| Crystal | Space group | Theory | C11 [GPa] | C12 [GPa] | C13 [GPa] | C22 [GPa] | C23 [GPa] | C33 [GPa] |
|---|---|---|---|---|---|---|---|---|
| La7VO7Se5 | Cmcm | r2SCAN | 166 | 49.4 | 37.4 | 107 | 49.4 | 153 |